{"formula": "magnesium scandium sulfide", "sg": "#166", "case": "under +1.8% shear between [11-20] and [1-100]", "xc": "r²SCAN+D3(BJ)", "mean electron effective mass [electron masses]": 1.49}
{"formula": "Na4P4O8N4H4·2H2O", "sg": "#15", "xc": "r2SCAN", "mean electron effective mass [electron masses]": 0.53}